DFT results

crystal & symmetry & functional & result \\
\hline
Na2CaNpSe4 & P2/m & r²SCAN+rVV10 shifted to the HSE06 gap & refractive index at 589 nm (at 39° from c) 2.37; refractive index at 589 nm (along b) 2.60; refractive index at 589 nm (at 19° from a) 2.64 \\
magnesium cyanamide (MgCN2) & Pnma & r²SCAN shifted to the HSE06 gap & refractive index at 589 nm (along a) 1.88; refractive index at 589 nm (along b) 1.65; refractive index at 589 nm (along c) 2.21 \\
Br6HgMnTl2 & P-1 & r²SCAN+U+rVV10 shifted to the HSE06 gap & refractive index at 589 nm (at 56° from b) 2.29; refractive index at 589 nm (at 34° from c) 2.31; refractive index at 589 nm (at 27° from a) 2.41 \\
MgCdS2 & P4/mmm & r²SCAN shifted to the HSE06 gap & refractive index at 589 nm (across c) 2.61; refractive index at 589 nm (along c) 2.62 \\
GeTeSe & P1 & r²SCAN+rVV10 shifted to the HSE06 gap & refractive index at 589 nm (at 10° from a) 3.16; refractive index at 589 nm (at 38° from c) 3.63; refractive index at 589 nm (at 47° from b) 3.89 \\
CeO8Rb3V2 & P-3m1 & r²SCAN+U shifted to the HSE06 gap & refractive index at 589 nm (across c) 1.80; refractive index at 589 nm (along c) 1.86 \\
C18H12N6 & P-1 & r²SCAN+rVV10 shifted to the HSE06 gap & refractive index at 589 nm (at 14° from a) 1.59; refractive index at 589 nm (along c) 2.09; refractive index at 589 nm (nearly perpendicular to the ac plane) 2.11 \\
K2O13Zr6 & C2/m & r²SCAN shifted to the HSE06 gap & refractive index at 589 nm (along b) 1.87; refractive index at 589 nm (at 4° from a) 1.89; refractive index at 589 nm (nearly perpendicular to the ab plane) 1.95 \\
Cu6MnTaS8 & P-4m2 & r²SCAN shifted to the HSE06 gap & refractive index at 589 nm (across c) 2.51; refractive index at 589 nm (along c) 2.57 \\
Cl6CrNa2 & P21/c & r²SCAN+U shifted to the HSE06 gap & refractive index at 589 nm (nearly perpendicular to the ab plane) 0.90; refractive index at 589 nm (along b) 1.10; refractive index at 589 nm (at 8° from a) 1.40 \\
Pb3SI3Br & P21/m & r²SCAN+rVV10 shifted to the HSE06 gap & refractive index at 589 nm (at 7° from c) 2.74; refractive index at 589 nm (nearly perpendicular to the bc plane) 2.83; refractive index at 589 nm (along b) 2.86 \\
NaOsF8 & P4/nmm & r²SCAN shifted to the HSE06 gap & refractive index at 589 nm (across c) 1.81; refractive index at 589 nm (along c) 1.79 \\
AgLiPu2Se4 & P2/m & r²SCAN shifted to the HSE06 gap & refractive index at 589 nm (nearly perpendicular to the bc plane) 2.73; refractive index at 589 nm (along b) 3.31; refractive index at 589 nm (at 3° from c) 3.36 \\
HO8Se2TlU & P21/c & r²SCAN shifted to the HSE06 gap & refractive index at 589 nm (at 15° from c) 1.86; refractive index at 589 nm (at 22° from a) 1.91; refractive index at 589 nm (along b) 1.96 \\
C3Ca2MgO9 & P31c & r²SCAN shifted to the HSE06 gap & refractive index at 589 nm (across c) 1.69; refractive index at 589 nm (along c) 1.52 \\
Ac2BiLiO6 & P21/c & r²SCAN shifted to the HSE06 gap & refractive index at 589 nm (at 17° from c) 2.11; refractive index at 589 nm (along b) 2.12; refractive index at 589 nm (at 18° from a) 2.14 \\
C14H10Cl4 & P21 & r²SCAN+rVV10 shifted to the HSE06 gap & refractive index at 589 nm (along b) 1.82; refractive index at 589 nm (at 11° from c) 1.83; refractive index at 589 nm (at 27° from a) 1.86 \\
C12H8N2O4Se & C2/c & r²SCAN+rVV10 shifted to the HSE06 gap & refractive index at 589 nm (at 35° from a) 1.75; refractive index at 589 nm (along b) 2.29; refractive index at 589 nm (at 45° from c) 2.81 \\
NiO6TiW & P-31c & r²SCAN+U shifted to the HSE06 gap & refractive index at 589 nm (across c) 2.51; refractive index at 589 nm (along c) 2.30 \\
ordered TlI0.4Cl0.6 & C2/m & r²SCAN+rVV10 shifted to the HSE06 gap & refractive index at 589 nm (at 19° from c) 2.34; refractive index at 589 nm (at 55° from a) 2.37; refractive index at 589 nm (along b) 2.38 \\
CuIrPtS4 & Imma & r²SCAN shifted to the HSE06 gap & refractive index at 589 nm (along a) 4.10; refractive index at 589 nm (along b) 4.14; refractive index at 589 nm (along c) 3.96 \\
potassium lead tribromide (KPbBr3) & R3c & r²SCAN+rVV10 shifted to the HSE06 gap & refractive index at 589 nm (across c) 2.10; refractive index at 589 nm (along c) 2.08 \\
Al2Cl2SSe & Cm & r²SCAN+rVV10 shifted to the HSE06 gap & refractive index at 589 nm (nearly perpendicular to the ab plane) 1.96; refractive index at 589 nm (at 8° from a) 1.99; refractive index at 589 nm (along b) 2.04 \\
Ca2GeAs2 & P21/c & r²SCAN shifted to the HSE06 gap & refractive index at 589 nm (at 4° from a) 2.92; refractive index at 589 nm (along b) 3.46; refractive index at 589 nm (nearly perpendicular to the ab plane) 4.35 \\
Na4NpO5 & I4/m & r²SCAN shifted to the HSE06 gap & refractive index at 589 nm (across c) 1.88; refractive index at 589 nm (along c) 1.80 \\
AmNpO5 & C2/c & r²SCAN shifted to the HSE06 gap & refractive index at 589 nm (along b) 2.52; refractive index at 589 nm (at 21° from c) 2.67; refractive index at 589 nm (at 47° from a) 2.77 \\
Li3ScSe6Y2 & C2/m & r²SCAN shifted to the HSE06 gap & refractive index at 589 nm (perpendicular to the ab plane) 2.57; refractive index at 589 nm (along b) 2.74; refractive index at 589 nm (along a) 2.74 \\
ClI2Rb3 & P-3m1 & r²SCAN shifted to the HSE06 gap+SOC & refractive index at 589 nm (across c) 1.69; refractive index at 589 nm (along c) 1.70 \\
InMnScSe3 & P21/m & r²SCAN+rVV10 shifted to the HSE06 gap & refractive index at 589 nm (at 4° from c) 3.35; refractive index at 589 nm (nearly perpendicular to the bc plane) 3.44; refractive index at 589 nm (along b) 3.44 \\
BaNiO8S2 & C2/m & r²SCAN+U shifted to the HSE06 gap & refractive index at 589 nm (at 9° from a) 1.64; refractive index at 589 nm (along b) 1.66; refractive index at 589 nm (nearly perpendicular to the ab plane) 1.68 \\
Br6ClSV3 & Cm & r²SCAN+U+rVV10 shifted to the HSE06 gap & refractive index at 589 nm (at 37° from c) 2.27; refractive index at 589 nm (at 37° from a) 2.58; refractive index at 589 nm (along b) 2.83 \\
ordered PrOI0.5Br0.5 & P4mm & r²SCAN+rVV10 shifted to the HSE06 gap & refractive index at 589 nm (across c) 2.18; refractive index at 589 nm (along c) 2.09 \\